Calculated properties

With r2SCAN+rVV10, we obtain for a (110) slab of tetragonal AgPdY2 (P4/mmm) (5.0-Å-thick slab) a theoretical bandgap of 0.00 eV.
When YVO4 (I41/amd) is measured, the band gap is 3.8 eV. Calculations on tetragonal YVO4 (yttrium orthovanadate) (I4_1/amd) with PBEsol+U yield a theoretical bandgap of 3.14 eV.